First-principles data

| Compound | Space group | Functional | Result |
|---|---|---|---|
| TaWMo2 | Fm-3m, No. 225 | PET-OMAD-S (machine-learned potential) | volume of the unit cell (Z = 4) 254.0 Å³ |
| K3Cu2AuTe3 | P63/mmc | DFT-PBE | volume of the conventional unit cell (Z = 2) 557.6 Å³ |